r2SCAN gives SrBiCuS3 [#11] a formation energy of -1.05 eV/atom.
LDA gives Ni2As [#129] (remark: doubtful: it includes the strain energy of another functional's geometry) a formation energy of -0.23 eV/atom.